Simulation summary

Formula & Space group & Case & Method & Theoretical electronic band gap [eV] \\
\hline
LiFeO2 & I41/amd & spins up-up-down-down & r2SCAN meta-GGA & 0.00 \\